r2SCAN+U predicts that cubic Mn₈La₇SrO₂₄ (Pm3̄m) has a ΔEf of -2.94 eV atom⁻¹. r2SCAN + SOC predicts that monoclinic MnSb₂S₄ (C2/m) has a magnetocrystalline anisotropy energy per unit volume of 0.15 MJ/m³ and a magnetic anisotropy energy (MAE) of 0.16 meV per magnetic atom. Stillinger-Weber (force field) gives Cd2Zn2Se3Te (Pm) (+6.75% shear strain between [001] and [010]) a minimum optical phonon frequency ω_min at the Γ point (imaginary modes negative) of 69.29 cm^-1. HSE06 + SOC gives electron transport in hexagonal Hg₃AsS₄Cl (P6₃mc) a Seebeck coefficient at 600 K and a carrier concentration of 1e+18 cm⁻³ of -512 μV K⁻¹, a Seebeck coefficient at 600 K and a carrier concentration of 1e+19 cm⁻³ of -315 μV K⁻¹ and a Seebeck coefficient at 600 K and a carrier concentration of 1e+20 cm⁻³ of -130 μV K⁻¹. r2SCAN+rVV10 predicts that K2CrNpSe4 (P2/m) has a Cr atomic magnetic moment μ(Cr) of 3.22 μB and a Np atomic magnetic moment μ(Np) of 3.58 μB. MACE-MPA-0 (machine-learned potential) predicts that tetragonal VNbLaSi₂C (P4/mmm) (superlattice, 2/2 stacking) has a ΔEf of -0.64 eV atom⁻¹. DFT (r2SCAN) gives rhombohedral CaTiB₂O₆ (R3̄) an E above hull of 7 meV/atom, a cohesive energy of 6.66 eV atom⁻¹ and a density of 3.27 g/cm3. r2SCAN+rVV10 gives In5SnBi2 (Pbam) a DOS(EF) of 0.44 per eV per atom. DFT (r2SCAN) gives orthorhombic EuLi₂Ge (Pmmn) a spontaneous magnetization of 0.93 T and a spin polarization at EF of 91 %. r2SCAN shifted to the HSE06 gap predicts that triclinic PuTlHF₆ (P1) has a photon energy at which the direct absorption coefficient reaches 1 μm⁻¹ of 3.19 eV, a calculated excess of the optical onset over the energy gap of 0.14 eV, a photon energy at which the direct absorption coefficient reaches 10 μm⁻¹ of 5.66 eV, an α at 589 nm (direct transitions only) of 0.00 per μm and a maximum theoretical PV efficiency for a 0.5-micrometer-thick absorber (direct absorption only) of 2.3 %. DFT (PBEsol) gives tetragonal CdMg₃Se₄ (P4̄m2) (remark: without LO-TO splitting) a highest optical phonon frequency at Γ of 319 cm^-1. DFT (r2SCAN) gives a (100)-oriented cubic Nb₂MgN₄ surface (Fd3̄m) (remark: may be polar) a surface energy per unit area of 1.57 J m-2.